Computed values

[r²SCAN + spin-orbit coupling] tetragonal MgHg₂CdS₄ (No. 121) (remark: The undoped crystal's own electrons and holes change the coefficient by 10 μV/K or more up to 10¹⁸ per cm³ at 900 K, and the second set's often at heavier doping and lower temperature too. Those values hang on the gap, and on giving electrons and holes the same relaxation time. r2SCAN usually makes a gap too narrow. HSE06 gives these bands a gap of 1.74 eV): undoped Seebeck coefficient with scattering by density of states (600 K) = -941 μV/K, undoped Seebeck coefficient with scattering by density of states (900 K) = -616 μV/K
[r²SCAN + spin-orbit coupling] orthorhombic Ba₂CaBi₂ (No. 36) (remark: The undoped crystal's own electrons and holes change the coefficient by 10 μV/K or more up to 10¹⁸ per cm³ at 900 K, and the second set's often at heavier doping and lower temperature too. Those values hang on the gap, and on giving electrons and holes the same relaxation time. r2SCAN usually makes a gap too narrow): undoped Seebeck coefficient with scattering by density of states (600 K) = -608 μV/K, undoped Seebeck coefficient with scattering by density of states (900 K) = -430 μV/K
[r²SCAN + spin-orbit coupling] orthorhombic Cu₂MgSiSe₂S₂ (No. 42): undoped Seebeck coefficient with scattering by density of states (900 K) = -903 μV/K
[HSE06 + spin-orbit coupling] HgZn2Te3 (Cc): undoped Seebeck coefficient with scattering by density of states (600 K) = -955 μV/K, undoped Seebeck coefficient with scattering by density of states (900 K) = -636 μV/K
[HSE06 + spin-orbit coupling] trigonal Bi₂Sn₅S₈ (No. 164): undoped Seebeck coefficient with scattering by density of states (300 K) = 57 μV/K, undoped Seebeck coefficient with scattering by density of states (600 K) = 21 μV/K
[r²SCAN + spin-orbit coupling] monoclinic BaAg₂GeSeS₃ (No. 8) (remark: The undoped crystal's own electrons and holes change the coefficient by 10 μV/K or more up to 10¹⁸ per cm³ at 900 K, and the second set's often at heavier doping and lower temperature too. Those values hang on the gap, and on giving electrons and holes the same relaxation time. r2SCAN usually makes a gap too narrow. HSE06 gives these bands a gap of 1.44 eV): undoped Seebeck coefficient with scattering by density of states (600 K) = -637 μV/K, undoped Seebeck coefficient with scattering by density of states (900 K) = -445 μV/K
[HSE06 + spin-orbit coupling] orthorhombic BaCuScSe₃ (No. 63): undoped Seebeck coefficient with scattering by density of states (900 K) = -140 μV/K
[r²SCAN + spin-orbit coupling] NbO2 (I41/a) (remark: The undoped crystal's own electrons and holes change the coefficient by 10 μV/K or more up to 10¹⁹ per cm³ at 600 K and up to 10²⁰ at 900 K, and the second set's often at heavier doping and lower temperature too. Those values, of which some even have their sign reversed, hang on the gap, and on giving electrons and holes the same relaxation time. r2SCAN usually makes a gap too narrow. HSE06 gives these bands a gap of 1.27 eV): undoped Seebeck coefficient with scattering by density of states (300 K) = -813 μV/K, undoped Seebeck coefficient with scattering by density of states (600 K) = -433 μV/K, undoped Seebeck coefficient with scattering by density of states (900 K) = -310 μV/K
[HSE06 + spin-orbit coupling] 2H-WSe2 (P63/mmc): undoped Seebeck coefficient with scattering by density of states (900 K) = 175 μV/K
[r²SCAN + spin-orbit coupling] trigonal CdZnSeS (No. 156): undoped Seebeck coefficient with scattering by density of states (900 K) = -908 μV/K
[r²SCAN + spin-orbit coupling] trigonal Cu₃PO₄ (No. 164) (remark: The undoped crystal's own electrons and holes change the coefficient by 10 μV/K or more up to 10¹⁹ per cm³ at 600 K and up to 10²⁰ at 900 K, and the second set's often at heavier doping and lower temperature too. Those values, of which some even have their sign reversed, hang on the gap, and on giving electrons and holes the same relaxation time. r2SCAN usually makes a gap too narrow. HSE06 gives these bands a gap of 1.96 eV): undoped Seebeck coefficient with scattering by density of states (600 K) = -618 μV/K, undoped Seebeck coefficient with scattering by density of states (900 K) = -430 μV/K
[HSE06 + spin-orbit coupling] monoclinic AgInTeS (No. 9): undoped Seebeck coefficient with scattering by density of states (600 K) = -920 μV/K, undoped Seebeck coefficient with scattering by density of states (900 K) = -613 μV/K
[r²SCAN + spin-orbit coupling] orthorhombic PtGeSe (No. 29) (remark: The undoped crystal's own electrons and holes change the coefficient by 10 μV/K or more up to 10¹⁸ per cm³ at 600 K and up to 10¹⁹ at 900 K, and the second set's often at heavier doping and lower temperature too. Those values, of which some even have their sign reversed, hang on the gap, and on giving electrons and holes the same relaxation time. r2SCAN usually makes a gap too narrow. HSE06 gives these bands a gap of 0.86 eV): undoped Seebeck coefficient with scattering by density of states (300 K) = -751 μV/K, undoped Seebeck coefficient with scattering by density of states (600 K) = -449 μV/K, undoped Seebeck coefficient with scattering by density of states (900 K) = -312 μV/K
[HSE06 + spin-orbit coupling] monoclinic Na₅GaGe₂ (No. 11): undoped Seebeck coefficient with scattering by density of states (300 K) = -617 μV/K, undoped Seebeck coefficient with scattering by density of states (600 K) = -304 μV/K, undoped Seebeck coefficient with scattering by density of states (900 K) = -210 μV/K
[HSE06 + spin-orbit coupling] rhombohedral CuGePS (No. 160): undoped Seebeck coefficient with scattering by density of states (300 K) = -560 μV/K, undoped Seebeck coefficient with scattering by density of states (600 K) = -319 μV/K, undoped Seebeck coefficient with scattering by density of states (900 K) = -233 μV/K
[HSE06 + spin-orbit coupling] rhombohedral AgBiSe2 (R-3m): undoped Seebeck coefficient with scattering by density of states (300 K) = -545 μV/K, undoped Seebeck coefficient with scattering by density of states (600 K) = -275 μV/K, undoped Seebeck coefficient with scattering by density of states (900 K) = -170 μV/K